First-principles data

Task: estimate the r2SCAN result for the strontium silver germanide SrAg₄Ge₂ (space group Cmmm).
Answer: C44 40.8 GPa, C55 22.2 GPa and C66 35.6 GPa

Q: What does r2SCAN give for the lanthanum gold aluminum germanide LaAu₂Al₄Ge (space group P4/nmm)?
A: The C11 is 162 GPa, the C12 is 76.9 GPa, the C13 is 76.0 GPa, the C33 is 167 GPa, the C44 is 65.8 GPa and the C66 is 71.9 GPa.

Q: What does r2SCAN give for Hf₂ZrIr₂In₃ intermetallic (space group Amm2)?
A: The C44 is 58.8 GPa, the C55 is 85.9 GPa and the C66 is 82.5 GPa.

Q: What does r2SCAN+U give for BaZnCo2F8 (space group P-1)?
A: The C24 is 11.6 GPa, the C25 is -0.5 GPa, the C26 is 16.7 GPa, the C34 is 12.5 GPa, the C35 is -4.8 GPa and the C36 is 6.4 GPa.

Task: estimate the r2SCAN result for Co3FeS8 (space group R-3).
Answer: C15 -12.5 GPa

Q: What does r2SCAN+rVV10 give for the calcium indium selenide CaInSe₂ (space group P4/mmm)?
A: The C11 is 93.5 GPa, the C12 is 41.4 GPa, the C13 is 36.4 GPa, the C33 is 92.7 GPa, the C44 is 16.5 GPa and the C66 is 39.3 GPa.

Task: estimate the r2SCAN result for Sc₂MgPt₂ intermetallic (space group P4/mbm).
Answer: C11 133 GPa, C12 111 GPa, C13 101 GPa, C33 139 GPa, C44 42.5 GPa and C66 39.2 GPa

Q: What does r2SCAN+rVV10 give for C₁₁H₁₄ClN₃O₂S (space group P1̄)?
A: The C44 is 3.4 GPa, the C55 is 3.3 GPa, the C66 is 8.9 GPa, the C14 is -0.1 GPa, the C15 is -1.2 GPa and the C16 is 6.5 GPa.

Q: What does r2SCAN give for Ni₃Pt intermetallic (space group C2/m)?
A: The C11 is 358 GPa, the C12 is 115 GPa, the C13 is 137 GPa, the C22 is 371 GPa, the C23 is 165 GPa and the C33 is 333 GPa.

Q: What does r2SCAN+rVV10 give for Sr₅Bi₃ intermetallic (space group P6₃/mcm)?
A: The C11 is 77.6 GPa, the C12 is 19.3 GPa, the C13 is 14.2 GPa, the C33 is 42.3 GPa and the C44 is 17.4 GPa.

Q: What does r2SCAN give for BaYInO4 (space group P21/c)?
A: The C46 is -3.7 GPa.

Task: estimate the r2SCAN result for La₄Ni₂Sn₅ intermetallic (space group C2/m).
Answer: C46 6.1 GPa

Task: estimate the r2SCAN+rVV10 result for the cesium potassium indium chloride Cs₂KInCl₆ (space group Fm3̄m).
Answer: C11 51.1 GPa, C12 8.3 GPa and C44 6.0 GPa

Q: What does r2SCAN+rVV10 give for Sr3InAs3 (space group Pnma)?
A: The C11 is 64.4 GPa, the C12 is 29.9 GPa, the C13 is 26.0 GPa, the C22 is 93.8 GPa, the C23 is 26.4 GPa and the C33 is 64.3 GPa.

Q: What does r2SCAN give for Pt₂In₃ intermetallic (space group P3̄m1)?
A: The C11 is 181 GPa, the C12 is 102 GPa, the C13 is 92.8 GPa, the C33 is 218 GPa, the C44 is 51.1 GPa and the C14 is -3.8 GPa.

Task: estimate the r2SCAN result for CaGeS₂ (space group Pmc2₁).
Answer: C44 15.7 GPa, C55 32.7 GPa and C66 54.4 GPa

Q: What does r2SCAN give for the manganese rhodium antimonide Mn₃Rh₄Sb (space group I4/mmm)?
A: The C11 is 322 GPa, the C12 is 96.9 GPa, the C13 is 139 GPa, the C33 is 273 GPa, the C44 is 113 GPa and the C66 is 62.0 GPa.

Task: estimate the r2SCAN result for CuO₆Se₂Sr (space group C2/c).
Answer: C44 44.0 GPa, C55 21.1 GPa, C66 15.6 GPa, C15 -8.6 GPa, C25 -10.5 GPa and C35 -14.1 GPa

Q: What does r2SCAN give for La2O(CN2)2 (space group C2/c)?
A: The C44 is 39.7 GPa, the C55 is 42.3 GPa, the C66 is 29.9 GPa, the C15 is 13.7 GPa, the C25 is 7.3 GPa and the C35 is 0.6 GPa.

Q: What does r2SCAN+U give for WO(PO4) (space group P212121)?
A: The C44 is 57.7 GPa, the C55 is 52.2 GPa and the C66 is 71.7 GPa.

Q: What does r2SCAN+rVV10 give for C₂₂H₁₆CoN₁₄S₂ (space group P1̄)?
A: The C44 is 11.8 GPa, the C55 is 10.0 GPa, the C66 is 6.3 GPa, the C14 is -3.9 GPa, the C15 is 1.2 GPa and the C16 is 2.6 GPa.

Task: estimate the r2SCAN+rVV10 result for C3H3N7O3 (space group P-1).
Answer: C45 1.5 GPa, C46 -0.4 GPa and C56 -3.9 GPa

Q: What does r2SCAN give for BaO₈Se₂Zn (space group R3̄)?
A: The C15 is -1.7 GPa.

Task: estimate the r2SCAN result for the barium gold silicide Ba₃Au₄Si₄ (space group C2/m).
Answer: C44 29.4 GPa, C55 32.8 GPa, C66 32.3 GPa, C15 -0.8 GPa, C25 2.5 GPa and C35 9.6 GPa